Ta0.8Y0.2O2.3 gate dielectric on 4H-SiC
functional: r2SCAN
remark: a learned potential made the glass
insulator density: 7.007 g/cm3
high-frequency dielectric constant of the insulator: 3.989

amorphous Y0.6Ti0.4O1.7 on GaN
functional: r2SCAN
remark: a learned potential made the glass
insulator density: 4.413 g/cm3
high-frequency dielectric constant of the insulator: 4.083

Lu0.7Ga0.3O1.09N0.27 gate dielectric on Si
functional: r2SCAN
remark: a learned potential made the glass; this method failed its lab check
insulator density: 8.385 g/cm3
high-frequency dielectric constant of the insulator: 4.072